DFT results

Crystal & Method & Energy required to separate the solid into free neutral atoms [eV atom⁻¹] & lab value \\
\hline
monoclinic Ga₂Se₃ & r2SCAN+rVV10 & 3.53 & Ga2Se3 (phase not stated): cohesive energy 3.37 eV per atom (heats of formation) \\